r2SCAN+rVV10 predicts that SiAs4Se8 (F-43m) has a bulk modulus of 41 GPa.

r2SCAN+U shifted to the HSE06 gap predicts that CoSc$_2$SnO$_6$ (R3) has a refractive index at long wavelengths of 2.02, an electronic permittivity of 4.09, a refractive index at 589 nm of 2.07, a birefringence at long wavelengths of 0.047, a birefringence at 589 nm of 0.050 and a Abbe number of 32.

r2SCAN with HSE06 band edges predicts that Tb incorporated on the La sublattice (Tb$_{\mathrm{La}}$) in Ba$_2$LaNbO$_6$ (C2/m) (Δμ at the growth limit of lowest defect ΔH$_f$) (remark: further charges may be stable) has a formation energy with Fermi level at valence band top (charge 0) of 0.13 eV.

LDA gives SrCO$_3$ (R3m) a mean electron mass of 0.79 electron masses.

GGA-PBEsol gives TaNb$_2$RuN$_4$ (Pmm2) a lowest optical phonon at the zone centre (negative if imaginary) of -226.7 cm⁻¹.

r2SCAN with HSE06 band edges predicts that an interstitial H atom (H$_{\mathrm{i}}$) in alpha-AgGaO$_2$ (R$\bar{3}$m) has a transition level above valence band (+1/0) of 1.98 eV and a transition level below conduction band (+1/0) of 0.04 eV.

HSE predicts that Ba$_3$V$_4$O$_{13}$ (C2/c) has a calculated least direct gap of 4.62 eV.

HSE gives Cd3AsBr3 (Pm) a calculated band gap of 1.62 eV.

r2SCAN+rVV10 gives melt-quenched amorphous La$_{0.73}$Y$_{0.18}$Al$_{0.09}$O$_{1.5}$ (remark: a learned potential made the glass; this method failed its lab check; its conductivities tend to be low) a Allen-Feldman thermal conductivity (100 K) of 0.437 W/(m K), a Allen-Feldman thermal conductivity (150 K) of 0.571 W/(m K), a Allen-Feldman thermal conductivity (200 K) of 0.654 W/(m K), a Allen-Feldman thermal conductivity (250 K) of 0.707 W/(m K), a Allen-Feldman thermal conductivity (400 K) of 0.782 W/(m K) and a Allen-Feldman thermal conductivity (500 K) of 0.802 W/(m K).

r2SCAN and HSE06 predicts that GdTa$_7$O$_{19}$ (P$\bar{6}$c2) has a largest longitudinal e of 0.06 C/m², a largest longitudinal d of 1.6 pC/N, a largest shear d of 3.2 pC/N, a size of hydrostatic d of 0.0 pC/N, a largest longitudinal g of 5.8 mV m/N and a largest thickness coupling k2 of 0.0 %.

r2SCAN with HSE06 band edges predicts that a Zn-site vacancy (V$_{\mathrm{Zn}}$) in ordered Mg$_{0.5}$Zn$_{0.5}$O (P3m1) (remark: further charges may be stable) has an emission width at 300 K (electron capture at charge -1) of 0.52 eV.

r²SCAN predicts that V$_2$Co$_9$Pd (P4/mmm) has a wavelength (dip in reflectance) of 490 nm and a reflectance (dip in reflectance) of 61 %.

r2SCAN+U predicts that CuAlSiO$_4$ (R$\bar{3}$) has a net moment of 0.00 μB per atom.

r²SCAN gives Mg2CdZnS4 (I-42m) an elastic constant (C11) of 82.8 GPa, an elastic constant (C12) of 56.3 GPa, an elastic constant (C13) of 55.5 GPa, an elastic constant (C33) of 78.6 GPa, an elastic constant (C44) of 33.1 GPa and an elastic constant (C66) of 33.5 GPa.

r²SCAN predicts that Ti$_2$V$_2$Zn (I4/mmm) has a net moment of 0.00 μB per atom.

r²SCAN gives BaLaPd4 (F-43m) an interband ε2 (3 eV) of 17 and an interband ε2 (5 eV) of 7.6.